Computed values

[HISS] BaNb2O6 (No. 55): volume of the unit cell (Z = 2) = 245.4 Å³, volume per atom = 13.64 Å³
[PBEsol+D3] PbLa2SnO6 (R3): volume of the unit cell (hexagonal axes, Z = 3) = 481.5 Å³, volume per atom = 16.05 Å³
[r2SCAN meta-GGA] RaI3Br (No. 1): volume of the unit cell = 453.9 Å³, number of atoms in the cell = 10
[PET-OMat-S (machine-learned potential)] Mn2STe (No. 8): volume of the unit cell (16 atoms) = 427.5 Å³
[AM05] Zn3CdO4 (P-43m): volume of the unit cell (8 atoms) = 102.0 Å³
[rigid-ion Morse (force field)] ilmenite-type ZnSiO3 (R-3): volume of the unit cell (hexagonal axes) = 272.1 Å³, number of formula units Z = 6
[r2SCAN+rVV10] K2Tl2Al3F13 (No. 11): volume of the unit cell = 583.2 Å³, number of formula units Z = 2
[r2SCAN meta-GGA] Rb2AgBrF8 (No. 71): volume of the unit cell = 399.4 Å³, number of atoms in the cell = 24